Computed values

Compound; Space group; Method; Result
orthorhombic rubidium silver zinc sulfide (RbAgZnS2); #67; r²SCAN; "unit cell volume (20 atoms) 504.4 Å³; volume per atom 25.22 Å³"
orthorhombic MgCd3SeTe3; #38; BEEF-vdW; "unit cell volume 558.7 Å³; number of formula units Z 2"
RhBi3; Pnma; r²SCAN+rVV10; "unit cell volume 431.2 Å³; number of formula units Z 4"
EuPd; Cmcm; PET-OMat-S (machine-learned potential); "unit cell volume (8 atoms) 203.9 Å³; volume per atom 25.49 Å³"